* CoSbS3 in Pnma, orthorhombic, at 300 K: DFT-r2SCAN median free path (heat carriers) 13 nm, median speed (heat carriers) 2.3 km/s, median lifetime (heat carriers) 6.2 ps
* KSbBrF3 in P-1, triclinic: DFT-r2SCAN hole mass (at 10° from b) 2.2 m_e, hole mass (at 5° from a) 5.9 m_e, hole mass (at 3° from the normal to the ab plane) 30 m_e
* LaCoP in P6_3/mmc, hexagonal: DFT-r2SCAN mean Bader basin volume (La) 21.1 Å³, mean Bader basin volume (Co) 15.3 Å³, mean Bader basin volume (P) 20.9 Å³
* Tl2BaSn2Te4 in C2/m, monoclinic: DFT (LDA) hole mass (harmonic mean over directions) 0.198 m_e
* glaserite tripotassium sodium disulfate: DFT-r2SCAN vibrational free energy (50 K) 77 meV/atom, vibrational free energy (100 K) 74 meV/atom, vibrational free energy (200 K) 60 meV/atom, vibrational free energy (298 K) 39 meV/atom, vibrational free energy (600 K) -60 meV/atom, vibrational free energy (1000 K) -243 meV/atom
* hexagonal MnAs(10-10) contact to mullite-type Bi2Al4O9(010): r²SCAN+rVV10 with HSE06 band edges (remark: this method failed a lab check: a barrier's change between two metals on one substrate) electron barrier 1.51 eV, hole barrier 2.35 eV
* In3Al3N2As4 in P3m1: MACE-MPA-0 (machine-learned potential) formation energy -0.21 eV/atom
* FePd2O6, neutral point defect Vac_Fe in a sheet, 36-atom cell: DFT-PBEsol work function 7.26 eV
* Nb2NiSe6 in C2/m, monoclinic: r²SCAN+rVV10 resistivity times mean free path along worst axis 865 ×10⁻¹⁶ Ω m²
* amorphous Si-Al-O-N (cation ratio Si:Al = 77:23, N/(N+O) = 0.08): a learned potential density 2.363 g/cm³, number density 70.794 atoms/nm³, mean coordination of the cations 4.026
* Ga2TeSe2 in I41md, bands: hse06, direction: fastest, kelvin: 300, field: 100, length: 50, mass: 0.25: ensemble Monte Carlo (on r²SCAN's valleys corrected by HSE06, with an input set by hand) (remark: with an input chosen by hand) maximum drift velocity of electrons 0.66 10⁷ cm/s, field at which electrons reach 90% of their maximum velocity 44 kV/cm, fall of the electrons' velocity between the field of its maximum and twice that field 13 %, drift velocity of electrons at 100 kV/cm 0.63 10⁷ cm/s, mean energy of electrons at 100 kV/cm 0.145 eV, mean velocity of electrons over their first 50 nm at 100 kV/cm 0.72 10⁷ cm/s
* Tl2FeSnF6 in Pmmn, orthorhombic: r²SCAN+U volume 18.1 Å³/atom